Calculated properties

* Pb4CdS5 (R-3m): PBEsol conventional cell volume (hexagonal axes) 731.9 Å³, number of formula units Z 3
* fcc Ar (Fm-3m): HSE06+D3 unit cell volume (4 atoms) 176.5 Å³, volume per atom 44.12 Å³
* CrVSe3 (R-3): r²SCAN+rVV10 volume of the unit cell (hexagonal axes, Z = 6) 592.5 Å³
* B2 LiPd: MACE-MPA-0 (machine-learned potential) unit cell volume 26.94 Å³, number of atoms in the cell 2
* MnP-type IrSi (Pnma): OFR2 conventional cell volume 112.8 Å³, number of atoms in the cell 8
* Rb2CrSnCl6 (I4/mmm): r²SCAN+U+rVV10 volume of the conventional unit cell 573.6 Å³, number of atoms in the cell 20
* La2PtCu (Amm2): r²SCAN conventional cell volume (8 atoms) 202.0 Å³, volume per atom 25.25 Å³
* NiAs-type SnCu: PBEsol unit cell volume (4 atoms) 73.42 Å³
* Pt2STe (R3m): PBE+D3(BJ) unit cell volume (hexagonal axes) 234.6 Å³, number of formula units Z 3
* γ-AgI: LDA unit-cell volume 256.2 Å³, number of atoms in the cell 8
* SbAlPAs (P-4m2): PBEsol conventional cell volume 206.6 Å³, number of formula units Z 2, volume per atom 25.83 Å³
* Pd6PbSb (P4/mmm): N12 unit cell volume 130.8 Å³, number of formula units Z 1
* La3ScZrN5 (P2/m): r²SCAN unit cell volume (20 atoms) 308.0 Å³
* Te3MoO12 (Im-3m): LDA conventional cell volume 424.8 Å³, number of atoms in the cell 32, volume per atom 13.27 Å³
* B2O2S (R3): PBE unit cell volume (hexagonal axes) 1154 Å³, number of formula units Z 9, volume per atom 25.64 Å³
* Fe5Zn3Sb (I4/m): r²SCAN unit cell volume (Z = 8) 1040 Å³, volume per atom 14.45 Å³
* Ba2PdCu (Pmmn): r²SCAN unit-cell volume 253.4 Å³, number of atoms in the cell 8
* LuRu2Sn (Fm-3m): r²SCAN volume of the conventional unit cell (Z = 4) 275.6 Å³, volume per atom 17.23 Å³
* TaW (P4/nmm): EAM (force field) unit-cell volume (Z = 2) 67.07 Å³
* RbIF2 (P63/mmc): PBEsol cell volume 228.8 Å³, number of atoms in the cell 8, volume per atom 28.60 Å³
* ScMnNi4 (Cmmm): r²SCAN volume of the conventional unit cell 157.3 Å³, number of atoms in the cell 12
* Mg2Pt5P2 (P4/mmm): PET-OMat-S (machine-learned potential) volume of the unit cell (Z = 1) 142.9 Å³
* Hg2Zn3Te2SSe2 (Cm): PBE unit-cell volume 559.2 Å³, number of atoms in the cell 20
* NbTaN2 (P-6m2): PBE unit cell volume 43.75 Å³, number of atoms in the cell 4